DFT results

Task: estimate the r²SCAN+U result for MnFeOF$_{4}$ (No. 15).
Answer: magnetic moment per formula unit 1.00 μB

Task: estimate the HSE result for Fe3IrSi4 (R3) (remark: other calculations of this phase find no net moment).
Answer: magnetic moment 4.93 μB per formula unit

Q: What does r²SCAN give for Ni3PtB (Pm-3m)?
A: The total magnetic moment is 0.87 μB/formula unit.

Task: estimate the r²SCAN result for K3LiBe2F8 (P-3m1).
Answer: total spin moment 0.00 μB per formula unit

Q: What does r²SCAN give for Ta$_{2}$Au$_{2}$Ge (No. 63)?
A: The net moment is 0.00 μB/formula unit.

Q: What does r²SCAN+U give for lithium nickel phosphate (No. 9)?
A: The total spin moment is 0.00 μB per formula unit.

Task: estimate the r²SCAN result for W$_{9}$C (No. 38).
Answer: total magnetic moment per formula unit 0.00 Bohr magnetons

Task: estimate the DFT-LDA result for Na$_{2}$MnSnTe$_{4}$ (No. 8) (remark: another spin order may be lower).
Answer: magnetic moment per formula unit 3.42 μB

Q: What does r²SCAN+U give for Ba2LaFeO6 (Fm-3m)?
A: The total spin moment is 0.00 μB per formula unit.

Task: estimate the r²SCAN result for Th$_{2}$RuC$_{2}$ (No. 139).
Answer: total magnetic moment per formula unit 0.00 μB

Q: What does GGA-PBEsol give for NaSrP (No. 194)?
A: The total magnetic moment is 0.00 μB/formula unit.

Q: What does r²SCAN give for L21 LaAg$_{2}$In?
A: The total magnetic moment per formula unit is 0.00 Bohr magnetons.

Task: estimate the r²SCAN+U result for RbKV$_{2}$F$_{6}$ (No. 194).
Answer: total magnetic moment 0.00 μB per formula unit

Q: What does DFT-LDA give for PtSe₂Te₂V (P2/m) (remark: another spin order may be lower)?
A: The net magnetic moment is 1.36 μB per formula unit.

Task: estimate the GGA-PBE result for MnBr2 (P-3m1) (remark: not the ground state).
Answer: magnetic moment per formula unit 5.00 μB

Task: estimate the r²SCAN+U result for Cr2Si4O11 (P1).
Answer: total magnetic moment 0.00 μB per formula unit